DFT results

intermetallic PtCu₁₅ [P6̄m2, No. 187] was studied in PBEsol, where its unit cell volume (16 atoms) equals 185.9 Å³.

Within r2SCAN, the silver gallium germanide AgGa₂Ge [P4/mmm, No. 123] (remark: doubtful: it relaxed to a cell whose proportions differ from the given one's by over 8%) is found to have a unit cell volume of 71.83 Å³ and a number of atoms in the cell of 4.

WTaGe₂Si₂ [P4/mmm, No. 123] was studied in r2SCAN, where its unit cell volume (Z = 1) equals 88.21 Å³.

Within r²SCAN+rVV10, YMgSi2Te6 [R3] is found to have a unit cell volume (hexagonal axes) of 927.3 Å³ and a number of formula units Z of 3.

intermetallic Sr₂RhCd [Fm3̄m, No. 225] was studied in r2SCAN, where its unit cell volume (16 atoms) equals 436.6 Å³.

Within PBEsol, SrB₂PbS₆ [P1̄, No. 2] is found to have a unit cell volume of 234.4 Å³ and a number of atoms in the cell of 10.

Within BLYP, intermetallic CaNiAg₄ [P6̄m2, No. 187] is found to have a unit cell volume of 126.8 Å³ and a number of atoms in the cell of 6.

Cu2SiS3 [Imm2] was studied in r2SCAN, where its unit cell volume (12 atoms) equals 209.2 Å³.